2H-CuScO<sub>2</sub> [P6<sub>3</sub>/mmc], at 5 GPa
functional: r2SCAN
lowest zone-center optical phonon frequency (negative if imaginary): 38.11 1/cm
average lattice thermal conductivity at 300 K: 23.27 W/(m·K)
in-plane (⊥ c) lattice thermal conductivity at 300 K: 21.14 W/(m·K)
c-axis lattice thermal conductivity at 300 K: 27.52 W/(m·K)
directionally averaged lattice thermal conductivity at 300 K without isotope scattering: 23.79 W/(m·K)

intermetallic WPd<sub>4</sub>Pt<sub>4</sub> [I4/mmm]
functional: r2SCAN
average net Bader charge per W atom: 1.46 e
average net Bader charge per Pd atom: -0.02 e
average net Bader charge per Pt atom: -0.35 e

yttrium copper germanide (Y<sub>4</sub>CuGe<sub>8</sub>) [Pmm2]
functional: r2SCAN
theoretical bandgap: 0.0 eV

intermetallic MgPtSn<sub>2</sub> [Cmcm]
functional: r2SCAN
V<sub>zz</sub>(Mg): 2.01 ×10²¹ V/m²
EFG asymmetry parameter η at the Mg site: 0.93
magnitude of the Mg quadrupole coupling constant: 9.69 MHz
highest Mg NQR frequency: 2.59 MHz
V<sub>zz</sub>(Sn): 6.94 ×10²¹ V/m²
EFG asymmetry parameter η at the Sn site: 0.11

intermetallic Hf<sub>4</sub>NbRu<sub>5</sub> [P4/mmm]
functional: r2SCAN
average net Bader charge per Hf atom: 1.57 e
average net Bader charge per Nb atom: 1.14 e
average net Bader charge per Ru atom: -1.49 e

RbKAu2F8 [I-4]
functional: r2SCAN shifted to the HSE06 gap
optical absorption edge at 1 μm⁻¹ (direct transitions only): 4.80 eV
theoretical absorption threshold measured from the band-gap energy: 0.17 eV
optical absorption edge at 10 μm⁻¹ (direct transitions only): 6.39 eV
absorption coefficient at 589 nm from direct transitions: 0.00 per μm
ideal solar conversion efficiency of a 0.5 micron thick PV cell without phonon-assisted absorption: 0.0 %

BaNd2CuO5 [P4/mbm]
functional: r2SCAN
incompressibility: 134 GPa

BaGaBO<sub>3</sub>F<sub>2</sub> [P6<sub>3</sub>/m], n-type conduction
functional: HSE06+SOC
thermoelectric power at 300 K and a carrier density of 1e+18 cm⁻³: -399 μV/K
thermoelectric power at 300 K and a carrier density of 1e+19 cm⁻³: -208 μV/K
thermoelectric power at 300 K and a carrier density of 1e+20 cm⁻³: -64 μV/K

magnesium calcium sulfide (MgCa<sub>2</sub>S<sub>3</sub>) [Immm]
functional: r2SCAN
volume per atom: 21 A^3/atom

Cs2KBiF6 [Fm-3m], holes
functional: HSE06+SOC
max. power factor/τ (T = 300 K): 14 ×10¹⁰ W/(m K² s)
max. power factor/τ (T = 600 K): 13 ×10¹⁰ W/(m K² s)
max. power factor/τ (T = 900 K): 11 ×10¹⁰ W/(m K² s)

MgGe(SO4)3 [R3c]
functional: r2SCAN
ΔH<sub>f</sub>: -1.7 eV atom⁻¹

NaAg2AsO4 [I-42m, no. 121]
functional: PBEsol
remark: doubtful
hole effective mass (harmonic mean over directions): 2.894 mₑ

C<sub>8</sub>H<sub>5</sub>Br<sub>2</sub>NO<sub>4</sub> [P2<sub>1</sub>/c]
functional: r2SCAN+rVV10
carbon 2p occupation number per atom: 2.6
centre of gravity of the occupied C 2p states with respect to the top of the valence band: -5.23 eV
hydrogen 1s occupation number per atom: 0.7
centre of gravity of the occupied H 1s states with respect to the top of the valence band: -5.53 eV
oxygen 2p occupation number per atom: 4.4
centre of gravity of the occupied O 2p states with respect to the top of the valence band: -3.66 eV

Ti2WAl [P4/mmm]
functional: r2SCAN
elastic constant C<sub>11</sub>: 249 GPa
elastic constant C<sub>12</sub>: 121 GPa
elastic constant C<sub>13</sub>: 105 GPa
elastic constant C<sub>33</sub>: 222 GPa
elastic constant C<sub>44</sub>: 87.7 GPa
elastic constant C<sub>66</sub>: 99.0 GPa

DyBi2O4I [P4/mmm], O on I's site
functional: r2SCAN with HSE06 band edges
remark: 4f levels left out
(1-/1+) charge transition level above the VBM: 0.82 eV
(1-/1+) charge transition level below the CBM: 1.35 eV

Nb<sub>2</sub>Li<sub>16</sub>ON<sub>8</sub> [R-3]
functional: r2SCAN
remark: without LO-TO splitting
highest Γ-point phonon frequency: 813 1/cm

Ni<sub>4</sub>Sc<sub>5</sub>Ge<sub>4</sub>Si<sub>2</sub> [Immm]
functional: r2SCAN
volume per atom: 16 A^3/atom

Na2U(PO4)2 [P-3, no. 147]
functional: HSE06
largest magnitude of the magnetisation integrated over one U-centred atomic sphere: 1.71 μB

PbC<sub>12</sub>N<sub>4</sub>H<sub>10</sub>Cl<sub>2</sub> [P-1], hole carriers
functional: HSE06+SOC
thermoelectric power at 300 K and a carrier density of 1e+18 cm⁻³: 691 μV/K
thermoelectric power at 300 K and a carrier density of 1e+19 cm⁻³: 493 μV/K
thermoelectric power at 300 K and a carrier density of 1e+20 cm⁻³: 295 μV/K
thermoelectric power at 300 K and a carrier density of 1e+21 cm⁻³: 99 μV/K

Cs<sub>6</sub>SI<sub>2</sub>Br<sub>2</sub> [C2/m]
functional: HSE06
theoretical bandgap: 2.7 eV

film of Os(0001) on TaC(001)
functional: r2SCAN+rVV10
ideal work of separation: 3.82 J/m²
min(W<sub>sep</sub>, 2γ_metal): 3.82 J/m²
contact angle θ: 87 °
interface spacing: 2.12 Å

sodium uranium sulfide (NaUS<sub>3</sub>) [P2<sub>1</sub>/m]
functional: r2SCAN+rVV10
average Bader volume of Na: 9.6 Å^3
average Bader volume of U: 18.8 Å^3
average Bader volume of S: 33.7 Å^3

RbTlCuAuI4 [C2]
functional: HSE06
lowest zone-center optical phonon frequency (negative if imaginary): 18.97 1/cm

CdGe<sub>0.625</sub>Si<sub>0.375</sub>P<sub>2</sub> [I-42d], chemically disordered alloy
functional: HSE06
theoretical fundamental gap including spin–orbit effects: 2.02 eV

barium nickel fluoride (Ba<sub>6</sub>Ni<sub>7</sub>F<sub>26</sub>) [Immm]
functional: r2SCAN+U
effective density of states in the valence band at 300 K: 3.4e+20 cm⁻³
VB1–VB2 splitting in the spin channel of the VBM: 0.01 eV
energy spacing ΔE between the α- and β-spin valence-band tops: 0.15 eV

rubidium niobium sulfide (RbNbS<sub>3</sub>) [Cmc2<sub>1</sub>]
functional: r2SCAN+rVV10
ΔH<sub>f</sub>: -1.3 eV atom⁻¹

ScYO<sub>2</sub>Se [P2<sub>1</sub>/m], self-localized electron
functional: r2SCAN
remark: no self-trapped carrier was found
polaron binding energy: 0.00 eV

intermetallic TaCr<sub>2</sub> [Fd-3m]
functional: PBEsol+SOC
plasma energy ħω_p: 3.7 eV
RMS Fermi speed: 0.24 ×10⁶ m/s
ω<sub>log</sub>: 22 meV
root-mean-square phonon energy ħω_2 weighted by electron–phonon coupling: 26 meV
electron-phonon coupling constant λ times mean square phonon energy: 510 meV²
phonon energy at which the cumulative electron-phonon coupling λ(ω) reaches half its total: 27 meV

gallium chromium molybdenum oxide (Ga<sub>2</sub>CrMoO<sub>6</sub>) [C2/c], at 600 K
functional: r2SCAN+U
κ<sub>ph</sub>: 11 W/(m·K)
lattice thermal conductivity without isotope scattering: 12 W/(m·K)
κ<sub>L</sub> at 100 nm grain size: 6.6 W/(m·K)
thermal diffusivity due to phonons: 3.4 mm²/s
C<sub>V</sub>: 3.36 MJ/(m³ K)
heat-capacity-weighted anharmonic linewidth (% of frequency): 1.4

yttrium scandium rhodium telluride (YScRh<sub>2</sub>Te<sub>2</sub>) [P-4m2]
functional: HSE06
calculated density: 7.653 g cm⁻³
mean nearest-neighbor separation: 2.743 Å
avg. distance from Sc to its 4 NNs: 2.714 Å
avg. distance from Y to its 4 NNs: 2.801 Å

MgNiF5 [P21/c]
functional: r2SCAN+U
elastic constant C<sub>46</sub>: 14.0 GPa

InSbS<sub>4</sub> [Imma]
functional: r2SCAN
1D u<sub>rms</sub>(In) at 298 K: 0.108 Å
1D u<sub>rms</sub>(Sb) at 298 K: 0.095 Å
1D u<sub>rms</sub>(S) at 298 K: 0.102 Å